{"formula": "TaMoSi", "sg": "Pnma", "xc": "DFT-r2SCAN", "unit cell volume [Å³]": 184.4, "number of atoms in the cell": 12}
{"formula": "ordered PbSe0.5Te0.5", "sg": "R-3m", "xc": "DFT-PBEsol", "unit cell volume (hexagonal axes) [Å³]": 369.6, "number of atoms in the cell": 12}